First-principles data

## V3PdSb3 (space group C2/m)
r2SCAN+rVV10 results
cell volume: 535.4 Å³
number of atoms in the cell: 28

## Y4Ir7Ge6 (space group Im-3m)
vdW-DF3-opt1 results
cell volume: 577.4 Å³
number of formula units Z: 2

## MnPd (space group R-3m)
RPBE results
remark: not the ground state
cell volume (hexagonal axes, 6 atoms): 94.75 Å³

## LaYO2(O2) (space group Cm)
r²SCAN results
cell volume: 169.7 Å³
number of atoms in the cell: 12

## GdNi2P2 (space group I4/mmm)
r²SCAN results
cell volume: 141.2 Å³
number of formula units Z: 2
volume per atom: 14.12 Å³

## Co3Cu (space group P4/mmm)
PET-OMat-S (machine-learned potential) results
cell volume: 44.46 Å³
number of atoms in the cell: 4
volume per atom: 11.12 Å³

## delafossite copper indium oxide (space group R-3m)
PBE results
cell volume (hexagonal axes): 171.3 Å³
number of formula units Z: 3

## MgAu2Sn (space group Pm)
r²SCAN results
cell volume: 80.70 Å³
number of formula units Z: 1
volume per atom: 20.17 Å³

## α-lithamide (space group I-4)
HSE06 results
cell volume: 254.7 Å³
number of atoms in the cell: 32

## ordered ZnSe0.5Te0.5 (space group P-4m2)
PBEsol results
cell volume: 100.5 Å³
number of atoms in the cell: 4

## EuRh2Sn4 (space group Cmcm)
PBE+U results
cell volume (Z = 4): 640.6 Å³
volume per atom: 22.88 Å³

## Sc2TcPt (space group P4/mmm)
r²SCAN results
cell volume (Z = 1): 68.68 Å³

## Lu2BeO4 (space group Pnma)
r²SCAN results
cell volume: 345.2 Å³
number of formula units Z: 4
volume per atom: 12.33 Å³

## PbGe3 (space group Cmcm)
BEEF-vdW results
cell volume (Z = 4): 468.4 Å³
volume per atom: 29.28 Å³

## Mg5S4Se (space group R3m)
PBE results
cell volume (hexagonal axes): 713.4 Å³
number of formula units Z: 3
volume per atom: 23.78 Å³

## Ru3Co (space group Imm2)
r2SCAN+rVV10 results
cell volume (Z = 2): 101.9 Å³
volume per atom: 12.74 Å³

## LaScZn2 (space group Fm-3m)
PBEsol results
cell volume: 349.5 Å³
number of atoms in the cell: 16

## WAlB (space group Cmcm)
r2SCAN+rVV10 results
cell volume (12 atoms): 137.8 Å³

## BiAuOSe (space group Cmme)
MACE-MPA-0 (machine-learned potential) results
cell volume: 323.3 Å³
number of atoms in the cell: 16

## NdCo2Al8 (space group Pbam)
r²SCAN results
cell volume: 704.9 Å³
number of formula units Z: 4
volume per atom: 16.02 Å³

## LiBiPCl (space group Pmn21)
PBEsol results
cell volume (Z = 2): 183.1 Å³

## SrYLuF8 (space group C2/m)
HSE06 results
cell volume: 580.2 Å³
number of atoms in the cell: 44

## LaNi2B2C2 (space group I4/mmm)
PBE results
cell volume: 166.9 Å³
number of formula units Z: 2
volume per atom: 11.92 Å³

## face-centered cubic gold
SCAN results
cell volume (4 atoms): 68.25 Å³
volume per atom: 17.06 Å³